crystal & space group & theory & result \\
\hline
Ba3YGa2O8 & C2/m & DFT (r2SCAN) & electron occupation of the 5p subshell per barium atom 5.9; barium 5p band centre (filled states only, valence band top at zero) -10.57 eV; electron occupation of the 4d subshell per yttrium atom 1.3; yttrium 4d band centre (filled states only, valence band top at zero) -2.02 eV; electron occupation of the 4s subshell per gallium atom 0.5; gallium 4s band centre (filled states only, valence band top at zero) -4.92 eV \\
orthorhombic Y$_3$Pd$_2$Ga$_9$ & No. 71 & DFT (r2SCAN) & electron occupation of the 4d subshell per yttrium atom 2.1; occupied Y 4d band centre relative to E$_F$ -2.94 eV; electron occupation of the 4d subshell per palladium atom 9.3; occupied Pd 4d band centre relative to E$_F$ -3.91 eV; electron occupation of the 4s subshell per gallium atom 1.0; occupied Ga 4s band centre relative to E$_F$ -7.45 eV \\
monoclinic Y$_6$SnGe$_2$Se$_3$ & No. 12 & r2SCAN+rVV10 & electron occupation of the 4d subshell per yttrium atom 2.0; occupied Y 4d band centre relative to E$_F$ -2.61 eV; electron occupation of the 5s subshell per tin atom 1.3; occupied Sn 5s band centre relative to E$_F$ -7.09 eV; electron occupation of the 5p subshell per tin atom 3.2; occupied Sn 5p band centre relative to E$_F$ -1.40 eV \\
hexagonal La$_6$NiBi$_2$ & No. 189 & r2SCAN+rVV10 & electron occupation of the 6s subshell per bismuth atom 1.6; occupied Bi 6s band centre relative to E$_F$ -10.87 eV; electron occupation of the 6p subshell per bismuth atom 3.5; occupied Bi 6p band centre relative to E$_F$ -2.53 eV \\
monoclinic MnIrSb$_6$ & No. 12 & r2SCAN+rVV10 & electron occupation of the 5p subshell per antimony atom 3.3; occupied Sb 5p band centre relative to E$_F$ -3.43 eV \\
hexagonal UHg$_2$ & No. 191 & DFT (r2SCAN) & electron occupation of the 6d subshell per uranium atom 3.1; occupied U 6d band centre relative to E$_F$ -2.53 eV; electron occupation of the 5f subshell per uranium atom 3.1; occupied U 5f band centre relative to E$_F$ -0.71 eV; electron occupation of the 5d subshell per mercury atom 9.8; occupied Hg 5d band centre relative to E$_F$ -7.88 eV \\
orthorhombic silver copper sulfide & No. 62 & DFT (r2SCAN) & electron occupation of the 4d subshell per silver atom 9.8; silver 4d band centre (filled states only, valence band top at zero) -4.70 eV; electron occupation of the 3d subshell per copper atom 9.7; copper 3d band centre (filled states only, valence band top at zero) -2.64 eV; electron occupation of the 3p subshell per sulfur atom 4.9; sulfur 3p band centre (filled states only, valence band top at zero) -4.58 eV \\
cubic PtZnGe & No. 216 & DFT (r2SCAN) & electron occupation of the 5d subshell per platinum atom 9.1; occupied Pt 5d band centre relative to E$_F$ -3.93 eV; electron occupation of the 3d subshell per zinc atom 10; occupied Zn 3d band centre relative to E$_F$ -7.41 eV; electron occupation of the 4s subshell per germanium atom 1.6; occupied Ge 4s band centre relative to E$_F$ -8.88 eV \\
La2PtGa3 & Fmmm & DFT (r2SCAN) & electron occupation of the 5d subshell per lanthanum atom 2.0; occupied La 5d band centre relative to E$_F$ -2.23 eV; electron occupation of the 4f subshell per lanthanum atom 0.2; occupied La 4f band centre relative to E$_F$ -1.54 eV; electron occupation of the 5d subshell per platinum atom 8.9; occupied Pt 5d band centre relative to E$_F$ -3.26 eV \\
tetragonal ordered CuSn$_{0.5}$Si$_{0.5}$As$_2$ & No. 82 & DFT (r2SCAN) & electron occupation of the 4s subshell per arsenic atom 1.7; occupied As 4s band centre relative to E$_F$ -11.02 eV; electron occupation of the 4p subshell per arsenic atom 3.7; occupied As 4p band centre relative to E$_F$ -3.18 eV \\
monoclinic HfZr$_2$Ni$_3$PdAs$_4$ & No. 6 & DFT (r2SCAN) & electron occupation of the 5d subshell per hafnium atom 3.0; occupied Hf 5d band centre relative to E$_F$ -3.19 eV; electron occupation of the 4d subshell per zirconium atom 3.2; occupied Zr 4d band centre relative to E$_F$ -3.02 eV; electron occupation of the 3d subshell per nickel atom 8.9; occupied Ni 3d band centre relative to E$_F$ -2.13 eV \\
CoMnCrO4 & Imma & r2SCAN+U & electron occupation of the 2p subshell per oxygen atom 5.1; oxygen 2p band centre (filled states only, valence band top at zero) -3.94 eV \\
tetragonal Rh$_2$PdIn$_3$ & No. 123 & DFT (r2SCAN) & electron occupation of the 5p subshell per indium atom 2.0; occupied In 5p band centre relative to E$_F$ -4.16 eV \\
monoclinic TlCu$_2$ICl$_2$ & No. 11 & r2SCAN+rVV10 & electron occupation of the 6s subshell per thallium atom 2.0; thallium 6s band centre (filled states only, valence band top at zero) -4.29 eV; electron occupation of the 6p subshell per thallium atom 0.8; electron occupation of the 3d subshell per copper atom 9.8; copper 3d band centre (filled states only, valence band top at zero) -1.31 eV; electron occupation of the 5p subshell per iodine atom 5.3 \\
tetragonal Sr$_2$Rh$_4$ZnSn$_3$ & No. 115 & DFT (r2SCAN) & electron occupation of the 4d subshell per rhodium atom 8.6; occupied Rh 4d band centre relative to E$_F$ -2.30 eV; electron occupation of the 3d subshell per zinc atom 10; occupied Zn 3d band centre relative to E$_F$ -7.13 eV; electron occupation of the 5s subshell per tin atom 1.5; occupied Sn 5s band centre relative to E$_F$ -7.92 eV \\
orthorhombic Mn$_2$Pd$_7$Au$_3$ & No. 69 & DFT (r2SCAN) & electron occupation of the 3d subshell per manganese atom 5.4; occupied Mn 3d band centre relative to E$_F$ -3.14 eV; electron occupation of the 4d subshell per palladium atom 9.4; occupied Pd 4d band centre relative to E$_F$ -2.38 eV; electron occupation of the 5d subshell per gold atom 9.7; occupied Au 5d band centre relative to E$_F$ -4.34 eV \\